Compound; Symmetry; Case; observed; Functional; Remark; Result
TiV2SiC4; P3m1; -; -; r2SCAN; -; lowest zone-centre optic mode frequency (negative when imaginary) 111.3 cm⁻¹
rock-salt gallium monotelluride; Fm-3m, No. 225; (001) in-plane biaxial strain of +0.75%; -; LDA; -; lowest zone-centre optic mode frequency (negative when imaginary) 76.06 cm⁻¹
BaPtN; P42/mmc; -; -; MACE-MPA-0 (machine-learned potential); -; lowest zone-centre optic mode frequency (negative when imaginary) 48.39 cm⁻¹
Ag2CdGeS4; I-42m; +2% uniaxial strain along [100], other dimensions held; -; HSE06; -; lowest zone-centre optic mode frequency (negative when imaginary) 43.12 cm⁻¹
tetragonal Ti₄RhPd; P4/mmm, No. 123; (001) in-plane biaxial strain of -1%; -; r2SCAN; -; lowest zone-centre optic mode frequency (negative when imaginary) 102.8 cm⁻¹
rhombohedral Hg₂SeTe; R3m, No. 160; (11-20) in-plane biaxial strain of +4.5%; -; r2SCAN; -; lowest zone-centre optic mode frequency (negative when imaginary) 18.83 cm⁻¹
tetragonal SrFe₂SiP; I4mm, No. 107; at the lattice parameters of CaFe₂SiP; -; HSE06; -; lowest zone-centre optic mode frequency (negative when imaginary) 182.3 cm⁻¹
trigonal CaInGeH; P3m1, No. 156; -; -; PBEsol; -; lowest zone-centre optic mode frequency (negative when imaginary) 123.2 cm⁻¹
tetragonal ScPdCuGe₂; I-4m2, No. 119; -; -; SevenNet-l3i5 (machine-learned potential); -; lowest zone-centre optic mode frequency (negative when imaginary) 66.20 cm⁻¹
tetragonal Ti₄IrZn; P4/mmm, No. 123; -; -; PBEsol; -; lowest zone-centre optic mode frequency (negative when imaginary) 108.4 cm⁻¹
Mg4ZnSe5; I4/m; -; -; WC; -; lowest zone-centre optic mode frequency (negative when imaginary) 41.58 cm⁻¹
Zr4Hf3TiGe4; I-42m; -; -; PBEsol; -; lowest zone-centre optic mode frequency (negative when imaginary) 68.25 cm⁻¹
rhombohedral MgZn₃SeTe₃; R3m, No. 160; -; -; r2SCAN; -; lowest zone-centre optic mode frequency (negative when imaginary) 33.41 cm⁻¹
HfZrSe3Te; P3m1; +2% biaxial strain in the (0001) plane; -; rVV10; -; lowest zone-centre optic mode frequency (negative when imaginary) 22.67 cm⁻¹
monoclinic Cr₂Fe₃Ni₄; C2/m, No. 12; -; -; SevenNet-l3i5 (machine-learned potential); -; lowest zone-centre optic mode frequency (negative when imaginary) 54.11 cm⁻¹
trigonal BaGd₂O₃; P-3m1, No. 164; -; -; PBEsol; not the ground state; lowest zone-centre optic mode frequency (negative when imaginary) 86.53 cm⁻¹
trigonal Al₆N₄PAs; P3m1, No. 156; -; -; PBEsol; -; lowest zone-centre optic mode frequency (negative when imaginary) 36.00 cm⁻¹
orthorhombic BaPb₃Te₄; Cmmm, No. 65; -; -; PET-OMAD-S (machine-learned potential); -; lowest zone-centre optic mode frequency (negative when imaginary) 12.99 cm⁻¹
tetragonal LaAg₂GeSi; I4mm, No. 107; +2.4% biaxial strain parallel to (001), zero out-of-plane strain; -; HISS; -; lowest zone-centre optic mode frequency (negative when imaginary) 77.67 cm⁻¹
kesterite Cu2ZnSnSe4; I-4; at 1.5 GPa; Cu2ZnSnSe4 (I-4) at ambient pressure: thermal conductivity 3.2 W/(m K); r2SCAN; -; "lowest zone-centre optic mode frequency (negative when imaginary) 58.71 cm⁻¹; directionally averaged lattice thermal conductivity κL at room temperature 7.705 W/(m K); κL (⊥ c, 300 K) 7.607 W/(m K); c-axis component of the lattice thermal conductivity tensor at room temperature 7.901 W/(m K); mean phonon thermal conductivity κph at room temperature, excluding phonon-isotope scattering 7.790 W/(m K)"
orthorhombic TiAu₅; Cmmm, No. 65; -; -; r2SCAN; -; lowest zone-centre optic mode frequency (negative when imaginary) 50.65 cm⁻¹
orthorhombic Cs₂Cu₂Cl₂IBr; Amm2, No. 38; +1.5% [001] uniaxial strain; -; r2SCAN; -; lowest zone-centre optic mode frequency (negative when imaginary) 36.59 cm⁻¹
Cu2HgSnS4; I-42m; -; -; BEEF-vdW; -; lowest zone-centre optic mode frequency (negative when imaginary) 42.02 cm⁻¹
hexagonal CuAl; P6/mmm, No. 191; -; -; EAM (force field); -; lowest zone-centre optic mode frequency (negative when imaginary) -144.7 cm⁻¹